Within HSE, Zr2Hf2C (#164) is found to have a bulk modulus K of 122 GPa.